Computed values

PET-OMat-S (machine-learned potential) predicts that HfFe2Al [P4/mmm] (P4/mmm order with 33% unlike pairs) has a volume of 13.7 Å³ per atom. BLYP gives NaCu2VSe4 [P-42m] (on the lattice of AgCu2VSe4) (remark: without LO-TO splitting) a top optical phonon of 332 cm⁻¹. r2SCAN with HSE06 band edges predicts that Cr on 3C-SiC(001) (remark: this method failed its lab check) has an electron barrier of 0.65 eV and a hole barrier of 1.57 eV. As measured, Cr on SiC has a Schottky barrier for electrons of 1.2 eV (300 K, n-type; average where reported values spread). TM predicts that a (110)-oriented slab of Mg2AuAg (thickness ≈ 9 Å, Cd substituted for the outermost Ag) has a calculated band gap of 0.00 eV. PBEsol predicts that tetragonal ordered Mg0.25Cd0.25Zn0.5O [P-42m] has a mean electron mass of 0.16 electron masses. HSE06 gives a random mixed crystal of LaVxCo1−xO3 (x = 0.75) [P21/c] a calculated band gap of 1.85 eV. r2SCAN+rVV10 with HSE06 band edges gives a V_Sb center in kermesite (antimony oxysulfide) [P-1] (2i site, fractional coordinates 0.33, 0.85, 0.59, growth regime where this defect forms most readily) (remark: further charges may be stable) a formation energy with Fermi level in mid gap of 1.54 eV. r²SCAN predicts that orthorhombic SiPN3 [Pmn21] has a density of 3.01 g/cm³, an energy above competing phases of 61 meV/atom and a cohesive energy of 5.25 eV/atom.